{"formula": "AcScZn2Al2 intermetallic", "sg": "P-3m1", "xc": "DFT (r2SCAN)", "ΔH_f [eV atom⁻¹]": -0.5}
{"formula": "strontium aluminum antimonide SrAlSb2", "sg": "C2/c", "xc": "r²SCAN+rVV10", "cell volume per atom [Å³ per atom]": 32}
{"formula": "FeRuIr3 intermetallic", "sg": "C2/m", "case": "193Ir Mössbauer effect", "xc": "DFT (r2SCAN)", "average Mössbauer isomer shift (IS) referenced to iridium metal [mm/s]": 0.44}
{"formula": "LaYPt2Ge4", "sg": "Immm", "xc": "DFT (r2SCAN)", "reflectivity at 450 nm [%]": 47, "reflectivity at 550 nm [%]": 47, "reflectivity at 633 nm [%]": 48, "reflectivity at 650 nm [%]": 49}